DFT results

Within r2SCAN meta-GGA, monoclinic La4Ge5Si2 (space group P2/m) is found to have a unscreened plasma energy of free electrons of 3.20 eV, a least unscreened plasma energy over polarisations of 2.60 eV, a lowest plasmon of 13.66 eV, a plasmonic quality −ε1/ε2 at 633 nm of 0.20, a sunlight absorbed by an opaque piece of 43 % and a daylight through a 10 nm film of 27 %.
tetragonal ZrMnAl5 (space group P4/mmm) was studied in r2SCAN meta-GGA, where its unscreened plasma energy of free electrons equals 2.87 eV, its least unscreened plasma energy over polarisations equals 2.34 eV, its lowest plasmon equals 16.64 eV, its plasmonic quality −ε1/ε2 at 633 nm equals 0.09, its sunlight absorbed by an opaque piece equals 43 % and its daylight through a 10 nm film equals 24 %.